{"formula": "tetragonal SnZr3", "sg": "I4/mmm", "xc": "DFT (r2SCAN)", "volume of the conventional unit cell [Å³]": 180.6, "number of formula units Z": 2}
{"formula": "SnGeS2", "sg": "P21/m", "xc": "r2SCAN+rVV10", "cell volume V [Å³]": 183.2, "number of formula units Z": 2}
{"formula": "zinc-blende HfC", "xc": "PET-OMat-S (machine-learned potential)", "conventional cell volume [Å³]": 127.7, "number of formula units Z": 4}
{"formula": "orthorhombic Cd2HgS3", "sg": "Imm2", "xc": "DFT-PBEsol", "unit-cell volume [Å³]": 300.4, "number of formula units Z": 2}
{"formula": "vacancy-ordered double perovskite Cs2SnCl6", "sg": "Fm-3m", "xc": "DFT-PBEsol", "unit cell volume [Å³]": 1108, "number of formula units Z": 4}
{"formula": "orthorhombic Na3BaSr2AsSb2", "sg": "Amm2", "xc": "DFT-PBEsol", "conventional cell volume [Å³]": 553.1, "number of formula units Z": 2}
{"formula": "orthorhombic HfTiSi2", "sg": "Cmmm", "xc": "MACE-MPA-0 (machine-learned potential)", "cell volume V (8 atoms) [Å³]": 129.2, "volume per atom [Å³]": 16.15}
{"formula": "orthorhombic MnRh6In5", "sg": "Cmmm", "xc": "DFT-PBEsol", "conventional cell volume [Å³]": 379.0, "number of atoms in the cell": 24}
{"formula": "hexagonal Cs2TiGe3O9", "sg": "P6_3/m", "xc": "DFT (r2SCAN)", "volume of the conventional unit cell [Å³]": 470.4, "number of formula units Z": 2}
{"formula": "Ta5VN6", "sg": "P-6", "xc": "DFT-PBEsol", "unit-cell volume (Z = 1) [Å³]": 130.9, "volume per atom [Å³]": 10.91}
{"formula": "orthorhombic Mn5Fe5Si6", "sg": "Amm2", "xc": "DFT (r2SCAN)", "unit cell volume (32 atoms) [Å³]": 384.6, "volume per atom [Å³]": 12.02}
{"formula": "orthorhombic Ga2NP", "sg": "Pmc2_1", "xc": "DFT-PBEsol", "unit cell volume [Å³]": 122.4, "number of formula units Z": 2}
{"formula": "hexagonal Mg3Y3RhPd2", "sg": "P-62m", "xc": "r2SCAN+D3(BJ)-ATM", "unit cell volume [Å³]": 189.9, "number of formula units Z": 1}
{"formula": "orthorhombic Mg2PtH4", "sg": "Fmmm", "xc": "DFT (r2SCAN)", "unit cell volume (28 atoms) [Å³]": 248.9}
{"formula": "hexagonal ZnIn2Ga2O7", "sg": "P6_3/mmc", "xc": "r2SCAN+rVV10", "volume of the unit cell [Å³]": 284.9, "number of formula units Z": 2}
{"formula": "monoclinic MgZnCl4", "sg": "P2/m", "xc": "PBE+D3(BJ)", "unit-cell volume [Å³]": 129.8, "number of formula units Z": 1}
{"formula": "CaHgC4N4S4", "sg": "I-4", "xc": "r2SCAN+SOC", "unit cell volume [Å³]": 566.8, "number of formula units Z": 2, "volume per atom [Å³]": 20.24}
{"formula": "monoclinic Cu3Mg3(AsO4)4", "sg": "P2_1/c", "xc": "DFT (r2SCAN)", "volume of the unit cell (52 atoms) [Å³]": 623.5}
{"formula": "orthorhombic NiZrTe5", "sg": "Cmcm", "xc": "r2SCAN+rVV10", "conventional cell volume (Z = 4) [Å³]": 761.6}
{"formula": "cubic LiF", "sg": "Fm-3m", "xc": "DFT-PBEsol", "unit cell volume (Z = 4) [Å³]": 65.08}
{"formula": "tetragonal La2Sc2Sn2N", "sg": "I4/mmm", "xc": "DFT-PBEsol", "cell volume V [Å³]": 332.4, "number of atoms in the cell": 14}
{"formula": "orthorhombic CsHgAs", "sg": "Cmcm", "xc": "r2SCAN+rVV10", "cell volume V [Å³]": 454.1, "number of atoms in the cell": 12}
{"formula": "triclinic Y4Bi4AuRhSn6O28", "sg": "P1", "xc": "r2SCANh", "unit cell volume [Å³]": 573.3, "number of formula units Z": 1}
{"formula": "rhombohedral Co4As4SeS3", "sg": "R3", "xc": "PBE0-1/3", "cell volume V (hexagonal axes, 36 atoms) [Å³]": 524.0}